When P42/mnm TiO2(100) on I4/mmm CaO2(001) is calculated with r2SCAN+rVV10 with HSE06 band edges, the valence band offset of the film with respect to the substrate is -0.62 eV and the conduction band offset of the film with respect to the substrate is -2.36 eV.

When orthorhombic Ga4PdNiEu2 in Amm2 is calculated with r²SCAN, the PDOS(EF) of europium 5d orbitals per eV per atom of Eu is 0.50, the PDOS(EF) of europium 4f orbitals per eV per atom of Eu is 0.89, the PDOS(EF) of nickel 3d orbitals per eV per atom of Ni is 0.43, the PDOS(EF) of palladium 4d orbitals per eV per atom of Pd is 0.17, the PDOS(EF) of gallium 4s orbitals per eV per atom of Ga is 0.044 and the PDOS(EF) of gallium 4p orbitals per eV per atom of Ga is 0.41.

We ran r2SCAN+D3(BJ)-ATM on a (110)-oriented tetragonal Al2RhNb surface in P4/mmm (film 8.3 angstroms in thickness) and found that its workfunction is 4.39 eV.

We ran r²SCAN on CrCo2Ni in P4/mmm and found that its interband contribution to ε2 at 0.5 eV is 33, its interband contribution to ε2 at 0.75 eV is 34, its interband contribution to ε2 at 1 eV is 42, its interband contribution to ε2 at 1.25 eV is 43, its interband contribution to ε2 at 1.5 eV is 44 and its interband contribution to ε2 at 2 eV is 47.

When conduction-band electrons in orthorhombic caesium metavanadate in Pbcm is calculated with r2SCAN with spin–orbit coupling (remark: The electrons are so heavy that they may hop rather than move in bands, which the calculation assumes), the (S²σ/τ)_max at T = 300 K is 12 ×10¹⁰ W/(m K² s), the (S²σ/τ)_max at T = 600 K is 17 ×10¹⁰ W/(m K² s) and the (S²σ/τ)_max at T = 900 K is 18 ×10¹⁰ W/(m K² s).

We ran r2SCAN+rVV10 on orthorhombic NbAgCs2S4 in Fddd and found that its average phonon frequency of the Cs atoms is 54 cm⁻¹, its average phonon frequency of the Ag atoms is 84 cm⁻¹, its average phonon frequency of the Nb atoms is 223 cm⁻¹ and its average phonon frequency of the S atoms is 225 cm⁻¹.

We ran r2SCAN+U on rhombohedral Mn2Pr3Sb3O14 in R-3m and found that its Sb 5p PDOS per atom integrated over occupied states is 1.1, its DOS-weighted average of E − E_VBM over occupied Sb 5p states is -6.11 eV, its O 2p PDOS per atom integrated over occupied states is 5.0 and its DOS-weighted average of E − E_VBM over occupied O 2p states is -3.72 eV.

When a (10-11)-oriented rhombohedral CuNi surface in R-3m (film 8.5 angstroms in thickness) is calculated with PET-OMat-S (machine-learned potential), the specific surface energy is 1.91 J/m^2.